compound & symmetry & functional & result \\
\hline
orthorhombic GdFe$_6$Sn$_6$ & No. 63 & r2SCAN meta-GGA & modulus of elasticity in shear 63.8 GPa; Young's modulus 158 GPa; Poisson's ratio 0.24; density 8.69 g/cm^3; bulk modulus (K) 101 GPa; universal anisotropy factor A$_U$ 0.25 \\
cubic NaAu$_3$O$_4$ & No. 223 & r2SCAN meta-GGA & modulus of elasticity in shear 27 GPa; Young's modulus 78 GPa \\
hexagonal Ti$_2$P & No. 189 & r2SCAN meta-GGA & modulus of elasticity in shear 94 GPa; Young's modulus 238 GPa \\
tetragonal VW$_5$Al$_2$ & No. 115 & r2SCAN meta-GGA & modulus of elasticity in shear 144 GPa; Young's modulus 364 GPa; Poisson's ratio 0.26; density 14.1 g/cm^3; bulk modulus (K) 253 GPa; universal anisotropy factor A$_U$ 0.23 \\
monoclinic Zr$_5$TaN$_6$ & No. 12 & r2SCAN meta-GGA & modulus of elasticity in shear 151 GPa; Young's modulus 383 GPa; Poisson's ratio 0.27; density 8.47 g/cm^3; bulk modulus (K) 277 GPa; universal anisotropy factor A$_U$ 0.60 \\
Dy2MgTiO6 & P21/c & DFT (PBEsol) & modulus of elasticity in shear 94 GPa; Young's modulus 240 GPa \\
tetragonal Y$_2$TiIr$_3$Si$_4$ & No. 115 & r2SCAN meta-GGA & modulus of elasticity in shear 42.2 GPa; Young's modulus 117 GPa; Poisson's ratio 0.38; density 8.90 g/cm^3; bulk modulus (K) 167 GPa; universal anisotropy factor A$_U$ 0.18 \\
cubic Ga$_4$GeS$_4$ & No. 205 & r2SCAN meta-GGA & modulus of elasticity in shear 33 GPa; Young's modulus 80 GPa \\
orthorhombic Mg$_3$Zn$_9$Ga$_2$ & No. 71 & r2SCAN meta-GGA & modulus of elasticity in shear 22.2 GPa; Young's modulus 60.3 GPa; Poisson's ratio 0.36; density 5.82 g/cm^3; bulk modulus (K) 70.2 GPa; universal anisotropy factor A$_U$ 0.71 \\
juangodoyite Na2Cu(CO3)2 & P21/c & r²SCAN+U & modulus of elasticity in shear 21 GPa; Young's modulus 56 GPa \\
tetragonal Sr$_2$Pd$_4$As$_3$ & No. 119 & r2SCAN meta-GGA & modulus of elasticity in shear 32.6 GPa; Young's modulus 87.4 GPa; Poisson's ratio 0.34; density 7.32 g/cm^3; bulk modulus (K) 92.1 GPa; universal anisotropy factor A$_U$ 0.03 \\
orthorhombic SrCaCu$_2$ & No. 38 & r2SCAN meta-GGA & modulus of elasticity in shear 17.1 GPa; Young's modulus 43.6 GPa; Poisson's ratio 0.28; density 4.07 g/cm^3; bulk modulus (K) 31.6 GPa; universal anisotropy factor A$_U$ 0.68 \\